Simulation summary

Task: estimate the an optimally tuned hybrid (PBE-based, with a spin-orbit correction) result for Y2MgSnO6 (P2_1/c, monoclinic).
Answer: calculated excess of the least direct gap over the band gap, by the optimally tuned hybrid 0.00 eV

Task: estimate the an optimally tuned hybrid (PBE-based, with a spin-orbit correction) result for RbMgAs (P4/nmm, tetragonal).
Answer: calculated excess of the least direct gap over the band gap, by the optimally tuned hybrid 0.07 eV

Q: What does an optimally tuned hybrid (PBE-based, with a spin-orbit correction) give for Ag2TiO3 (C2/c, monoclinic)?
A: The calculated excess of the least direct gap over the band gap, by the optimally tuned hybrid is 0.05 eV.